Simulation summary

Q: What does r²SCAN give for Co4BP3 (Pm)?
A: The energy above hull is 75 meV/atom, the cohesive energy is 4.79 eV/atom, the states at Fermi level is 0.18 per eV per atom, the unenhanced Sommerfeld coefficient is 3.36 mJ/(mol K²) and the density is 6.76 g/cm³.

Task: estimate the r²SCAN result for PtNa2S2 (Cmc21, no. 36).
Answer: isochoric heat capacity (50 K) 33.5 J/(mol K), isochoric heat capacity (100 K) 73.5 J/(mol K), isochoric heat capacity (200 K) 105.5 J/(mol K), isochoric heat capacity (298 K) 115.0 J/(mol K), isochoric heat capacity (600 K) 122.0 J/(mol K) and isochoric heat capacity (1000 K) 124.0 J/(mol K)

Q: What does r²SCAN give for TiY4Si2O9F6 (Cmcm, no. 63)?
A: The isochoric heat capacity (50 K) is 51 J/(mol K), the isochoric heat capacity (100 K) is 165 J/(mol K), the isochoric heat capacity (200 K) is 328 J/(mol K), the isochoric heat capacity (298 K) is 411 J/(mol K), the isochoric heat capacity (600 K) is 502 J/(mol K) and the isochoric heat capacity (1000 K) is 530 J/(mol K).

Q: What does r2SCAN+rVV10 give for ULiKSe3 (Cmcm, no. 63)?
A: The energy above hull is 0.0 meV/atom, the cohesive energy is 4.33 eV/atom, the states at Fermi level is 0.34 per eV per atom, the unenhanced Sommerfeld coefficient is 4.86 mJ/(mol K²), the density is 5.38 g/cm³ and the formation energy with spin-orbit coupling is -1.560 eV/atom.